{"formula": "rhombohedral SnBiSb2", "sg": "#166", "xc": "r2SCAN+rVV10", "reflectivity (450 nm) [%]": 92, "reflectivity (550 nm) [%]": 92, "reflectivity (633 nm) [%]": 91, "reflectivity (650 nm) [%]": 91}